{"formula": "SnMoS4", "sg": "P-6m2", "xc": "r2SCAN+rVV10", "unit cell volume [Å³]": 121.0, "number of atoms in the cell": 6}
{"formula": "ZnIn6SnN8", "sg": "P-42m", "xc": "PET-OMat-S (machine-learned potential)", "unit cell volume [Å³]": 249.7, "number of atoms in the cell": 16, "volume per atom [Å³]": 15.61}
{"formula": "K2SbAs", "sg": "Amm2", "xc": "r2SCAN+rVV10", "unit cell volume [Å³]": 271.0, "number of atoms in the cell": 8}
{"formula": "CdTi2C", "sg": "R-3m", "xc": "r2SCAN-L", "unit cell volume (hexagonal axes, Z = 3) [Å³]": 179.6}
{"formula": "BaScAlB2O7", "sg": "R3", "xc": "MACE-MPA-0 (machine-learned potential)", "unit cell volume (hexagonal axes) [Å³]": 596.4, "number of atoms in the cell": 36, "volume per atom [Å³]": 16.57}
{"formula": "Mo3WSi8", "sg": "Immm", "xc": "SevenNet-l3i5 (machine-learned potential)", "unit cell volume [Å³]": 327.1, "number of atoms in the cell": 24}
{"formula": "Cd2P3Cl", "sg": "C2/c", "xc": "r2SCAN+rVV10", "unit cell volume (24 atoms) [Å³]": 532.6}
{"formula": "Hf3Ir7Si4", "sg": "C2/m", "xc": "r2SCAN meta-GGA", "unit cell volume [Å³]": 425.3, "number of atoms in the cell": 28}
{"formula": "CdHgSTe", "sg": "P3m1", "xc": "AM05", "unit cell volume [Å³]": 117.8, "number of formula units Z": 1, "volume per atom [Å³]": 29.46}
{"formula": "Y3CoGa3Sn2", "sg": "P-62m", "xc": "r2SCAN meta-GGA", "unit cell volume [Å³]": 193.5, "number of atoms in the cell": 9}
{"formula": "LaYV2O8", "sg": "I-4m2", "xc": "PET-OMat-S (machine-learned potential)", "unit cell volume (24 atoms) [Å³]": 352.3}
{"formula": "Sr3Al2Ge4", "sg": "C2/m", "xc": "GGA-PBEsol", "unit cell volume [Å³]": 429.6, "number of atoms in the cell": 18, "volume per atom [Å³]": 23.87}
{"formula": "A15 V3Ir", "xc": "PET-OMAD-S (machine-learned potential)", "unit cell volume [Å³]": 105.7, "number of atoms in the cell": 8}
{"formula": "K3GaF6", "sg": "P21/c", "xc": "r2SCAN meta-GGA", "unit cell volume [Å³]": 322.0, "number of atoms in the cell": 20}
{"formula": "MgCd2O3", "sg": "Imm2", "xc": "GGA-PBEsol", "unit cell volume [Å³]": 177.7, "number of formula units Z": 2}
{"formula": "chalcopyrite AgGaS2", "sg": "I-42d", "xc": "r2SCAN meta-GGA", "unit cell volume (Z = 4) [Å³]": 344.0}
{"formula": "RhAsTe", "sg": "Pmn21", "xc": "GGA-PBEsol", "unit cell volume [Å³]": 120.8, "number of atoms in the cell": 6, "volume per atom [Å³]": 20.13}
{"formula": "La2Ni2Zn", "sg": "C2/m", "xc": "HSE06 hybrid DFT", "unit cell volume (10 atoms) [Å³]": 206.2, "volume per atom [Å³]": 20.62}
{"formula": "zinc-blende SiGe", "xc": "LAK", "unit cell volume [Å³]": 177.2, "number of formula units Z": 4}
{"formula": "B1 MnO", "xc": "r2SCAN meta-GGA", "unit cell volume (8 atoms) [Å³]": 86.00, "volume per atom [Å³]": 10.75}
{"formula": "C14N2H6SeS", "sg": "P1", "xc": "rVV10", "unit cell volume (24 atoms) [Å³]": 272.3, "volume per atom [Å³]": 11.35}
{"formula": "YLuSi2O7", "sg": "C2", "xc": "rSCAN", "unit cell volume [Å³]": 281.4, "number of atoms in the cell": 22}
{"formula": "Hf2VSi2Ge", "sg": "Cmmm", "xc": "r2SCAN+SOC", "unit cell volume [Å³]": 194.4, "number of atoms in the cell": 12}
{"formula": "CdZn4S5", "sg": "R3m", "xc": "MACE-MPA-0 (machine-learned potential)", "unit cell volume (hexagonal axes) [Å³]": 640.0, "number of formula units Z": 3}